Simulation summary

* UGeO4 (I4_1/amd, no. 141): GGA-PBEsol unit cell volume 322.9 Å³, number of atoms in the cell 24
* NiTi2O2(PO4)2 (P2_1/c, no. 14): r2SCAN+U volume of the conventional unit cell (Z = 2) 345.6 Å³, volume per atom 11.52 Å³
* Cu3InSb2 (I4/mmm, no. 139): r²SCAN volume of the conventional unit cell (12 atoms) 234.9 Å³, volume per atom 19.57 Å³
* Ra4Mg4SbP3H4 (P3m1, no. 156): GGA-PBEsol unit cell volume 366.9 Å³, number of formula units Z 1
* Sr2Mn2N3 (C2/c): GGA-PBE volume of the unit cell 494.5 Å³, number of formula units Z 4, volume per atom 17.66 Å³
* MgZn3STe3 (Pm, no. 6): HSE unit cell volume 220.6 Å³, number of formula units Z 1, volume per atom 27.58 Å³
* Li4Co7O16 (P21): r²SCAN volume of the conventional unit cell 513.4 Å³, number of atoms in the cell 54
* Ca2BiF (P2_1/c, no. 14): r²SCAN conventional cell volume 420.3 Å³, number of atoms in the cell 16
* ScTiIn (Cmcm, no. 63): PET-OMat-S (machine-learned potential) unit-cell volume 253.2 Å³, number of formula units Z 4
* Cu2Hg3S4 (P-1): r2SCAN+rVV10 unit cell volume (9 atoms) 182.6 Å³
* PtAg3 (Pm-3m): PET-MAD-S 1.6 (machine-learned potential) conventional cell volume (Z = 1) 66.82 Å³
* PbHfO4 (I4_1/a, no. 88): HSE06+D3 volume of the conventional unit cell (24 atoms) 279.6 Å³